- WMoSe₄ (P-6m2): rVV10 unit-cell volume 128.1 Å³, number of formula units Z 1
- KGeTe2 (P-421c): PBEsol unit cell volume 1163 Å³, number of formula units Z 8
- Ag (Im-3m): sX-LDA volume of the unit cell 34.91 Å³, number of atoms in the cell 2
- IrLiB (Pnma): r2SCAN unit cell volume (12 atoms) 133.9 Å³
- Sr₃TeO₆ (P2₁/c): r2SCAN volume of the unit cell 578.0 Å³, number of atoms in the cell 40
- Pd₂NiTi₂ (Cm): PET-OMat-S (machine-learned potential) cell volume 146.9 Å³, number of atoms in the cell 10, volume per atom 14.69 Å³
- CePt2Zn3 (P6/mmm): MACE-MPA-0 (machine-learned potential) volume of the conventional unit cell (Z = 1) 107.0 Å³, volume per atom 17.83 Å³
- V₄Zn₂O₉ (C2/c): r2SCAN+U conventional cell volume 619.8 Å³, number of atoms in the cell 60
- FeCu₃Si₄ (R3): PET-OMat-S (machine-learned potential) volume of the unit cell (hexagonal axes) 298.5 Å³, number of formula units Z 3
- ordered RuTe₀.₂₅Se₁.₇₅ (R3): r2SCAN+rVV10 unit cell volume (hexagonal axes, 36 atoms) 653.4 Å³
- Pt₃Ca₂O₈ (R-3m): r2SCAN+rVV10 unit cell volume (hexagonal axes) 509.7 Å³, number of atoms in the cell 39
- Rh₂O₃ (P3m1): r2SCAN volume of the unit cell 237.4 Å³, number of formula units Z 4, volume per atom 11.87 Å³
- RuPd (P-3m1): BLYP unit-cell volume (Z = 4) 122.9 Å³
- Ba5Si (C2/m): r2SCAN unit cell volume 658.4 Å³, number of formula units Z 2
- CoBaO₂ (P3₁21): r2SCAN+U unit cell volume 202.0 Å³, number of atoms in the cell 12
- RuV₅ (Cmmm): MACE-MPA-0 (machine-learned potential) conventional cell volume 162.3 Å³, number of atoms in the cell 12, volume per atom 13.53 Å³
- Hg3ZnS2Se2 (Cmm2): r2SCAN unit cell volume (16 atoms) 414.5 Å³
- Al₄InPAs₄ (Imm2): r2SCAN unit cell volume 467.3 Å³, number of formula units Z 2, volume per atom 23.37 Å³
- AlInSb₂ (P6₃mc): rev-vdW-DF2 unit cell volume 240.6 Å³, number of formula units Z 2
- Ag3Sn (I4/mmm): PET-MAD-S 1.6 (machine-learned potential) cell volume 151.9 Å³, number of atoms in the cell 8
- Li₈SF₆ (R-3): B3LYP+SOC unit cell volume (hexagonal axes, Z = 3) 484.2 Å³
- PtCdH₆ (R-3m): PBE+D3(BJ) volume of the conventional unit cell (hexagonal axes, Z = 3) 256.4 Å³
- Sr3PtAl2InPb2 (Amm2): r2SCAN unit cell volume (18 atoms) 483.4 Å³
- Cu2Hg2Se2IBr (Pmma): HSE06+D3 unit cell volume 411.4 Å³, number of formula units Z 2, volume per atom 25.71 Å³
- LuGdO₃ (Pnma): r2SCAN conventional cell volume (20 atoms) 276.6 Å³
- PbSnCdTe3 (Imm2): PBEsol cell volume 362.7 Å³, number of atoms in the cell 12
- In₂CdGeO₆ (P-6m2): PBE+D3(BJ) conventional cell volume (10 atoms) 133.9 Å³
- Al₂Au₂Zr (F-43m): r2SCAN cell volume V (120 atoms) 2124 Å³
- C12H24Br2CaN6O7 (C2): r2SCAN+rVV10 unit cell volume 1029 Å³, number of atoms in the cell 104, volume per atom 9.890 Å³
- AuMg₂ (Pnma): r2SCAN cell volume (Z = 4) 227.9 Å³
- In2GaP3 (I-4m2): PET-OMat-S+D3(BJ) (machine-learned potential) cell volume 284.1 Å³, number of formula units Z 2
- ordered MgSe₀.₇₅S₀.₂₅ (R3m): LDA volume of the unit cell (hexagonal axes, 24 atoms) 736.6 Å³